First-principles data

vdW-DF3-opt2 gives HfS₂ [P6₃mc, no. 186] a frequency of the lowest Γ-point optical mode (negative values denote imaginary frequencies) of 24.89 cm⁻¹. GGA-PBEsol predicts that B11 TiAg [P4/nmm] (+2.4% uniaxial strain along [110], other dimensions held) has a frequency of the lowest Γ-point optical mode (negative values denote imaginary frequencies) of 91.15 cm⁻¹. rVV10 gives Hf₂SnS₄TeSe [Cm, no. 8] (+2.25% shear deformation between [100] and [010]) a frequency of the lowest Γ-point optical mode (negative values denote imaginary frequencies) of 37.93 cm⁻¹. HISS predicts that La₂NiZn [Amm2, no. 38] has a frequency of the lowest Γ-point optical mode (negative values denote imaginary frequencies) of 54.50 cm⁻¹. r2SCAN+D3(BJ)-ATM gives CaMg₂CdO₄ [Cmmm, no. 65] (ε_biax = -3% in the (001) plane) a frequency of the lowest Γ-point optical mode (negative values denote imaginary frequencies) of 136.3 cm⁻¹, a ⟨ε_∞⟩ of 3.672 and a n_avg (long-wavelength limit, mean over directions) of 1.916. r²SCAN predicts that WNi4 [I4/m] (+2.4% uniaxial strain along [110]) has a frequency of the lowest Γ-point optical mode (negative values denote imaginary frequencies) of 176.6 cm⁻¹. GGA-PBEsol predicts that Sc₃Cu₃SiGe₂ [P6̄2m, no. 189] has a frequency of the lowest Γ-point optical mode (negative values denote imaginary frequencies) of 118.5 cm⁻¹. HSE gives ZrZnAl₂ [P4/mmm, no. 123] a frequency of the lowest Γ-point optical mode (negative values denote imaginary frequencies) of 142.7 cm⁻¹.